Computed values

With PBEsol+DMFT, we obtain for FeZn$_{2}$Al$_{3}$Ga$_{3}$ [P$\bar{6}$2m] an electronic heat capacity coefficient γ of 9.423 mJ/(mol K²). Calculations on VPd$_{3}$ [Pm$\bar{3}$m] with PBEsol+DMFT (remark: not the ground state) yield an electronic heat capacity coefficient γ of 72.48 mJ/(mol K²). Calculations on a (010)-oriented BaFeN$_{3}$ surface [C2/m] (4.4 Å thick) with PBEsol+DMFT yield an electronic heat capacity coefficient γ of 27.250 mJ/(mol K²). Calculations on a (100)-oriented TiMnSb surface [P4/nmm] (4.1 Å thick) with PBEsol+DMFT yield an electronic heat capacity coefficient γ of 17.085 mJ/(mol K²).